DFT results

B3LYP run on cubic perovskite cesium lead trichloride finished: isotropic shear modulus = 9.17 GPa, isotropic Young's modulus = 24.0 GPa, isotropic Poisson's ratio = 0.308, elastic constant C11 = 46.0 GPa, elastic constant C12 = 8.2 GPa, elastic constant C13 = 8.2 GPa [measured: shear modulus = 5.67 GPa (cubic perovskite, single crystal, 323 K, isotropic Hill average from single-crystal elastic constants, ultrasonic pulse), Poisson's ratio = 0.373 (cubic perovskite, single crystal, 323 K, isotropic Hill average from single-crystal elastic constants, ultrasonic pulse)]